{"formula": "NbTeBr₃", "sg": "P2/c, monoclinic", "xc": "r²SCAN+rVV10", "atomic volume [A^3/atom]": 29.8}